orthorhombic GaNdO3 [Pnma, no. 62] was studied in HSE06 (on a learned potential's structures, which DFT didn't relax again where its forces were small, with any size correction from that potential's own relaxations, and in HSE06's lattice) (remark: here with no correction for the supercell's size), where its V_O hopping barrier E_mig for the easiest percolating pathway at the HSE06 level equals 0.40 eV.